Simulation summary

We ran r2SCAN+U on MgNiSnO(PO4)2 (#62) and found that its energy above hull is 73 meV/atom, its density is 3.96 g/cm³ and its formation energy with spin-orbit coupling is -2.299 eV/atom.

We ran r2SCAN+rVV10 on MnNbTe2 (#64) and found that its quadrupole coupling size (Nb) is 50.2 MHz and its highest NQR line (Nb) is 7.77 MHz.

We ran r2SCAN with spin–orbit coupling on SrCaGaGeN (#11) and found that its valence spin splitting is 0.00 meV, its valence spin splitting coefficient α is 0.00 eV Å, its conduction spin splitting is 0.00 meV and its conduction spin splitting coefficient α is 0.00 eV Å.

When Ca2MgAu3Al4 (P-4m2) is calculated with r²SCAN, the elastic constant (C11) is 93.0 GPa, the elastic constant (C12) is 62.2 GPa, the elastic constant (C13) is 71.1 GPa, the elastic constant (C33) is 105 GPa, the elastic constant (C44) is 33.1 GPa and the elastic constant (C66) is 34.6 GPa.

We ran r²SCAN on Hf3Ru4Ga (R-3m) and found that its interband ε2 (3 eV) is 21 and its interband ε2 (5 eV) is 14.

When Co2FeAl (Fm-3m) (-3% biaxial strain in the (001) plane, other dimensions held) is calculated with GGA-PBEsol, the lowest optical phonon at the zone centre (negative if imaginary) is 272.2 cm⁻¹.

We ran r2SCAN+rVV10 shifted to the HSE06 gap on Ba3BiN (P63/mmc) and found that its refractive index at 589 nm (across c) is 3.80 and its refractive index at 589 nm (along c) is 3.86.

We ran HSE on NdMnAsO (#129) (remark: 4f levels left out) and found that its computed band gap is 1.60 eV.

When TlTeSe2 (#2) is calculated with HSE06+D3, the volume is 28.4 Å³/atom.

We ran HSE06 with spin–orbit coupling on electron transport in Na2AuAs (#63) and found that its highest power factor over relaxation time (300 K) is 6.6 ×10¹⁰ W/(m K² s), its highest power factor over relaxation time (600 K) is 19 ×10¹⁰ W/(m K² s) and its highest power factor over relaxation time (900 K) is 35 ×10¹⁰ W/(m K² s).

We ran r²SCAN on CuAl3P2Se2 (#115) and found that its energy above hull is 6 meV/atom, its cohesive energy is 4.06 eV/atom and its density is 3.59 g/cm³.

When Sr2NiRhIn4 (#38) is calculated with r²SCAN, the absorption of a small sphere in water (400 to 700 nm) is 21 μm²/μm³ and the absorption of a small sphere in water (700 to 1350 nm) is 6.6 μm²/μm³.

We ran r²SCAN on MgV4S8 (#2) and found that its magnetisation is 0.29 T.

We ran r2SCAN+rVV10 on Al-Si-Hf-Ta-O glass (cation ratio Al:Si:Hf:Ta = 43:21:18:18) (remark: a learned potential made the glass) and found that its harmonic heat capacity (100 K) is 0.157 J/(g K), its harmonic heat capacity (150 K) is 0.246 J/(g K), its harmonic heat capacity (200 K) is 0.321 J/(g K), its harmonic heat capacity (250 K) is 0.381 J/(g K), its harmonic heat capacity (300 K) is 0.428 J/(g K) and its harmonic heat capacity (400 K) is 0.495 J/(g K).

We ran r²SCAN on Sc3ZrO6 (#11) and found that its electrons per atom (filled shells, Sc 3d) is 1.2, its band centre from the Fermi level (filled shells, Sc 3d) is -6.48 eV, its electrons per atom (filled shells, Zr 4d) is 2.1, its band centre from the Fermi level (filled shells, Zr 4d) is -5.49 eV, its electrons per atom (filled shells, O 2p) is 5.0 and its band centre from the Fermi level (filled shells, O 2p) is -6.20 eV.

When PdPtBi (#12) is calculated with r²SCAN, the mean Bader charge (Pd) is -0.13 e, the mean Bader charge (Pt) is -0.57 e and the mean Bader charge (Bi) is 0.70 e.